KV(SO4)2 (C2/m, No. 12) | r2SCAN+U | volume of the unit cell (Z = 2): 331.9 Å³
Be2Ge2AsP3 (C2, No. 5) | r2SCANh | volume of the unit cell: 286.9 Å³ | number of formula units Z: 2
PdSc2O4 (P2_1/c, No. 14) | r²SCAN | volume of the unit cell (Z = 2): 164.2 Å³
Rb2ZrI6 (Fm-3m, No. 225) | PBEsol | volume of the unit cell: 1496 Å³ | number of formula units Z: 4
BaHf4S8 (R-3m, No. 166) | r2SCAN+rVV10 | volume of the unit cell (hexagonal axes, 39 atoms): 1014 Å³
CsHBrI (Pm, No. 6) | PBEsol | volume of the unit cell: 163.6 Å³ | number of formula units Z: 1
KAg3O2 (P-3m1, No. 164) | PBE | volume of the unit cell (6 atoms): 143.6 Å³
KIrS2 (P-3m1, No. 164) | r2SCAN+SOC | volume of the unit cell (4 atoms): 81.51 Å³
Zn3TeS2 (Cc, No. 9) | r²SCAN | volume of the unit cell: 534.5 Å³ | number of formula units Z: 4
ZnIn4N4S (R3m, No. 160) | PBEsol | volume of the unit cell (hexagonal axes): 484.4 Å³ | number of formula units Z: 3
PtSi2As4 (P2/m, No. 10) | r2SCAN+rVV10 | volume of the unit cell: 297.6 Å³ | number of formula units Z: 2
Ga (Cmcm, No. 63) | PET-OMat-S (machine-learned potential) (remark: doubtful: it relaxed to a cell whose proportions differ from the given one's by over 8%) | volume of the unit cell: 77.04 Å³ | number of atoms in the cell: 4
K2BiVO6 (Pnma, No. 62) | r²SCAN | volume of the unit cell (40 atoms): 683.6 Å³ | volume per atom: 17.09 Å³
CoNi3Cu2 (P-3m1, No. 164) | r²SCAN | volume of the unit cell: 130.7 Å³ | number of atoms in the cell: 12
Rh4CuZnGa2 (P4/mmm, No. 123) | rMS-RPBEl | volume of the unit cell (Z = 1): 106.2 Å³ | volume per atom: 13.27 Å³
Pd2AgZn3 (P4/mmm) | r²SCAN | volume of the unit cell (6 atoms): 86.88 Å³
Zn15IrO12S4 (Cm, No. 8) | r²SCAN | volume of the unit cell: 868.5 Å³ | number of formula units Z: 2
Mn2ZnC (P6_3/mmc, No. 194) | r²SCAN | volume of the unit cell: 91.44 Å³ | number of atoms in the cell: 8 | volume per atom: 11.43 Å³
IrCu (R-3m, No. 166) | PET-OMAD-S (machine-learned potential) | volume of the unit cell (hexagonal axes, 6 atoms): 77.58 Å³ | volume per atom: 12.93 Å³
Pb5SnS4Se2 (P-3m1, No. 164) | PBEsol | volume of the unit cell: 312.8 Å³ | number of formula units Z: 1
Sn2Ge5C (P1) | MACE-MPA-0 (machine-learned potential) | volume of the unit cell (Z = 1): 181.2 Å³
Hf3NbC2N2 (R-3m) | r²SCAN | volume of the unit cell (hexagonal axes): 280.4 Å³ | number of atoms in the cell: 24
Ta3NbHf2C6 (P3m1, No. 156) | PET-OMAD-S (machine-learned potential) | volume of the unit cell: 135.9 Å³ | number of atoms in the cell: 12
ScCo4Au (F-43m, No. 216) | LDA | volume of the unit cell: 296.6 Å³ | number of atoms in the cell: 24